Sr2RuZnO6 (strontium ruthenium zinc oxide) (I4/m, #87); PBEsol; lowest optical phonon frequency at Γ (imaginary shown as negative): 36.59 cm^-1
PdAu2Zn2 (R-3m); r2SCAN; ρ(300 K): 9 μΩ-cm
Sr4LaFe4CrO15 (Cm, #8); HSE06; calculated bandgap: 1.3 eV
Cd2SnGeAs4 (I-4); r²SCAN+rVV10; electric field gradient Vzz at As: -15.8 ×10²¹ V/m²; EFG asymmetry (As): 0.77; abs(CQ) for As: 119 MHz; highest nuclear quadrupole resonance frequency of arsenic: 65.1 MHz
LiSi2P3 (Cmc21); r2SCAN; formation energy per atom: -0.4 eV per atom
KSmS2 (potassium samarium sulfide) (R-3m, #166); PBEsol, with HSE06's band energies; acoustic-mode share of the resistance to electron transport, to the nearest 5 percent: 0.00 %; electron transport lifetime τtr: 11 fs; μe (best axis, full e–ph matrix elements): 36 cm²/Vs; absolute value of the Seebeck coefficient S at n = 10¹⁸ cm⁻³ (n-type, same model): 490 μV K⁻¹; conduction-band density-of-states mass from the HSE06 band structure: 1.38 m₀; basal-plane electron mobility (tetragonal, trigonal or hexagonal crystal): 36 cm²/Vs
C6H5N2Cl (P-1, #2); r²SCAN+rVV10; energy above the convex hull: 303 meV per atom; crystal binding energy relative to isolated atoms: 4.96 eV per atom; crystal density: 1.49 g/cc
C32H34N4O10 (P-1, #2); HSE06; calculated bandgap: 1.8 eV
Ca-La-Zn-In compound CaLaZnIn (Imm2, #44); r2SCAN; volume per atom: 28 Å³ per atom
Zr-Zn-Sn compound ZrZn2Sn (P42/mmc, #131); r2SCAN; bulk modulus: 104 GPa
CoSi64 (cobalt silicide) (R-3m, #166); r2SCAN; magnetic polarization J: 0.009 T
α-antimony tetroxide, hole carriers; HSE06+SOC; maximum power factor divided by relaxation time at room temperature: 8.0 ×10¹⁰ W/(m K² s); maximum power factor divided by relaxation time at 600 K: 17 ×10¹⁰ W/(m K² s); maximum power factor divided by relaxation time at 900 K: 22 ×10¹⁰ W/(m K² s)
Sc-Ni-Zn compound ScNi4Zn8 (I4/mmm, #139); r2SCAN; net magnetic moment μ: 0.0 μ_B/atom
Ag-Au-In compound Ag3AuIn8 (I4/m, #87); HSE12 (remark: doubtful: it includes the strain energy of another functional's geometry); ΔE relative to the P422 configuration: 0.675 meV per atom
Ta2MoSe4Te2 (P3m1), -2.4% uniaxial strain along [11-20]; r²SCAN+rVV10; calculated bandgap: 0.0 eV
4H-silicon carbide, V_Si-Mg_Si associate; HSE06 (remark: Mg_Si–v_Si(-4) may not be converged; Mg_Si–v_Si can rearrange into a lower defect; another spin is within 0.1 eV); defect magnetic moment μ in the q = -4 state: 2 μ_B
CoSnS (Pmn21); r2SCAN; plasma frequency: 3.03 eV; Fermi velocity vF (rms): 3.81 ×10⁵ m/s; product of resistivity and mean free path: 21.5 ×10⁻¹⁶ Ω m²; smallest principal plasma frequency: 1.91 eV; maximum Drude plasma frequency: 4.41 eV; ρλ product along the best axis: 11.6 ×10⁻¹⁶ Ω m²
hexagonal YAlO3 (P63/mmc); r2SCAN; formation energy per atom: -3.5 eV per atom; vs observed: YAlO3 (perovskite, Pnma): formation enthalpy = -1813.4 kJ/mol (298 K)
Hf3O3N2 (Cmc21, #36); r2SCAN; formation energy per atom: -3.0 eV per atom
Sn5Te6 (tin telluride) (R-3m, #166); r²SCAN+rVV10; shear modulus: 12.6 GPa; E: 33.8 GPa; lateral contraction ratio ν: 0.35; crystal density: 6.45 g/cc; bulk modulus B: 35.8 GPa; AU: 0.97
Al10Si2O19 (Pm), holes; r²SCAN+SOC (remark: The holes are so heavy that they may hop rather than move in bands, which the calculation assumes); Seebeck coefficient at 900 K and a carrier concentration of 1e+18 cm⁻³: 805 μV K⁻¹; Seebeck coefficient at 900 K and a carrier concentration of 1e+19 cm⁻³: 607 μV K⁻¹; Seebeck coefficient at 900 K and a carrier concentration of 1e+20 cm⁻³: 408 μV K⁻¹; Seebeck coefficient at 900 K and a carrier concentration of 1e+21 cm⁻³: 200 μV K⁻¹
C6H24B2CrN2 (C2/c, #15); r²SCAN+rVV10; energy above the convex hull: 243 meV per atom; crystal binding energy relative to isolated atoms: 3.80 eV per atom; crystal density: 1.19 g/cc
TiCr5 (Cmmm); r2SCAN; electric field gradient Vzz at Ti: -1.37 ×10²¹ V/m²; EFG asymmetry (Ti): 0.09; abs(CQ) for Ti: 8.16 MHz; highest nuclear quadrupole resonance frequency of titanium: 1.75 MHz
CaRu3SnGe (calcium ruthenium tin germanide) (P-6m2, #187); HSE06 (remark: doubtful); lowest optical phonon frequency at Γ (imaginary shown as negative): 73.68 cm^-1